DFT results

monoclinic ZrO2 (P21/c), Ru on Zr's site; r²SCAN with HSE06 band edges (remark: further charges may be stable); relaxation energy (electron capture at charge 0) 1.24 eV; mean phonon energy (electron capture at charge 0) 59 meV; lower bound on the Huang Rhys factor (electron capture at charge 0) 21.0
wurtzite BP; r²SCAN with spin–orbit coupling; valence spin splitting 0.00 meV; conduction spin splitting 0.00 meV
AcNiRhO6 (P312); r²SCAN+U; energy above hull 81 meV/atom; density 6.82 g/cm³; formation energy with spin-orbit coupling -1.657 eV/atom
Ca2(O2)F2 (C2/m, no. 12); r²SCAN; electron Frohlich coupling 5.05; electron polaron binding 319 meV; hole Frohlich coupling 13.9; mean longitudinal polar phonon 58 meV